DFT results

* InNbTe2O8 (Pca21): r2SCAN meta-GGA highest phonon frequency 922 cm-1, mean phonon frequency 349 cm-1, Debye temperature of the mean phonon frequency 669 K, widest phonon gap 13 cm-1, zero point energy 64.8 meV/atom, isochoric specific heat at 298 K 0.390 J/(g K)